LaGdO2 (R-3m) by DFT (r2SCAN) -> volume of the unit cell (hexagonal axes, 12 atoms) 191.3 Å³, volume per atom 15.94 Å³
Ti4MoCu3 (P4mm) by hybrid DFT (HSE06) -> unit-cell volume (Z = 1) 117.3 Å³
CdInGaSe2Te2 (C2) by DFT (r2SCAN) -> unit cell volume (14 atoms) 440.6 Å³
K2GaF5 (P4/mmm) by r2SCAN+rVV10 -> volume of the conventional unit cell 131.0 Å³, number of atoms in the cell 8
Zr3MoN4 (Pmm2) by DFT (PBEsol) -> volume of the conventional unit cell (8 atoms) 89.60 Å³
NaBa2Cu3S5 (C2/m) by rVV10 -> volume of the conventional unit cell 958.8 Å³, number of atoms in the cell 44, volume per atom 21.79 Å³
RbTlS (C2/m) by DFT (PBEsol) -> unit cell volume 412.4 Å³, number of formula units Z 4, volume per atom 34.37 Å³
ZrMoSi (Fmmm) by DFT (r2SCAN) -> unit cell volume 392.6 Å³, number of atoms in the cell 24
neodymium diselenide (NdSe2) (P4/nmm) by DFT (r2SCAN) -> volume of the conventional unit cell 148.5 Å³, number of formula units Z 2
NiCmO3 (Pnma) by DFT (r2SCAN) -> unit cell volume 220.6 Å³, number of atoms in the cell 20, volume per atom 11.03 Å³
Ba2CdPb (Fm-3m) by r2SCAN+rVV10 -> cell volume (Z = 4) 603.0 Å³
tin(IV) selenide (SnSe2) (Pbca) by DFT-LDA -> volume of the conventional unit cell 324.7 Å³, number of formula units Z 4, volume per atom 27.06 Å³